Computed values

compound & space group & theory & remark & result \\
\hline
BiGdTe$_3$ & R3m, #160 & r2SCAN+rVV10 & - & unit-cell volume (hexagonal axes, Z = 3) 523.2 Å³ \\
Sn3Te2 & P21/m & MACE-MPA-0 (machine-learned potential) & - & volume of the conventional unit cell 334.0 Å³; number of formula units Z 2 \\
ZrSbSe & Immm, #71 & LDA & - & cell volume (Z = 4) 267.4 Å³; volume per atom 22.28 Å³ \\
LuFe2CoC & P4/mmm & PBEsol & - & cell volume V 56.51 Å³; number of atoms in the cell 5 \\
Y$_2$Sc$_2$O$_6$H$_2$Se & Cmmm, #65 & vdW-DF-cx & - & volume of the conventional unit cell (26 atoms) 372.3 Å³ \\
WSeTe & P63mc & rVV10 & - & cell volume (Z = 2) 143.0 Å³ \\
zincblende SiGe & - & GFN1-xTB (tight binding) & - & volume of the conventional unit cell 185.1 Å³; number of formula units Z 4 \\
Ag$_2$NaPS$_4$ & I$\bar{4}$2m, #121 & PBEsol & - & cell volume V (16 atoms) 346.4 Å³ \\
Sr2(ClO4)4·5H2O & C2 & r2SCAN+rVV10 & - & volume of the unit cell (Z = 2) 794.0 Å³ \\
Hf$_4$BaN$_6$ & P2$_1$/m, #11 & r²SCAN & - & volume of the unit cell 333.3 Å³; number of atoms in the cell 22 \\
NiHf$_2$ & I4/mcm, #140 & r²SCAN & - & cell volume 212.6 Å³; number of formula units Z 4 \\
Cu$_2$SiSe$_2$Te & Imm2, #44 & PET-MAD-S 1.6 (machine-learned potential) & - & unit cell volume (12 atoms) 269.5 Å³; volume per atom 22.46 Å³ \\
VZn3 & Fm-3m & SevenNet-0 (machine-learned potential) & - & unit cell volume 225.6 Å³; number of atoms in the cell 16 \\
In$_6$YP$_7$S$_{28}$ & I$\bar{4}$, #82 & r²SCAN & - & unit cell volume 2122 Å³; number of atoms in the cell 84 \\
Au$_4$Co$_4$YLaAs$_4$ & Pm, #6 & PET-OMat-S (machine-learned potential) & - & unit cell volume 246.1 Å³; number of atoms in the cell 14 \\
NiLaO$_3$ & R$\bar{3}$c, #167 & MS0 & doubtful & volume of the conventional unit cell (hexagonal axes) 340.2 Å³; number of atoms in the cell 30 \\
ScNi6Zn & P-6m2 & SevenNet-l3i5 (machine-learned potential) & - & unit-cell volume (Z = 1) 96.06 Å³ \\
KGeBr3 & P21/m & r²SCAN & - & volume of the conventional unit cell (Z = 2) 340.4 Å³ \\
cubic BP & - & LAK & - & unit-cell volume (8 atoms) 94.47 Å³; volume per atom 11.81 Å³ \\
K$_2$ThB$_2$O$_6$ & R$\bar{3}$m, #166 & r²SCAN & - & unit-cell volume (hexagonal axes) 485.1 Å³; number of atoms in the cell 33 \\
Ti$_{24}$ZnCu$_3$Se$_{48}$I & Pm, #6 & r2SCAN+rVV10 & - & unit-cell volume 1850 Å³; number of formula units Z 1; volume per atom 24.03 Å³ \\
PtBaSe & P2$_1$3, #198 & HSE06 & - & unit cell volume 316.4 Å³; number of formula units Z 4; volume per atom 26.37 Å³ \\
PtCaSi$_3$ & I4mm, #107 & r²SCAN & - & unit cell volume (10 atoms) 175.8 Å³ \\
ZrTi$_2$VN$_4$ & P2/m, #10 & PET-OMat-S (machine-learned potential) & - & unit-cell volume 80.89 Å³; number of formula units Z 1 \\